{"formula": "GaMgPtRu", "sg": "No. 47", "xc": "DFT-r2SCAN", "Fermi-level density of states g(EF) in the presence of SOC [per eV per atom]": 0.34}
{"formula": "B₂CNi₂U", "sg": "No. 139", "xc": "DFT-r2SCAN", "Fermi-level density of states g(EF) in the presence of SOC [per eV per atom]": 0.80}
{"formula": "I₅Ra₅Si", "sg": "No. 12", "xc": "r2SCAN+rVV10", "Fermi-level density of states g(EF) in the presence of SOC [per eV per atom]": 0.38}
{"formula": "Ta", "sg": "Im-3m", "xc": "DFT-r2SCAN", "Fermi-level density of states g(EF) in the presence of SOC [per eV per atom]": 1.26, "cohesive energy Ec including the spin-orbit interaction [eV atom⁻¹]": 7.51, "observed": "cohesive energy 781 kJ/mol (bcc, heat of atomization at 298 K)"}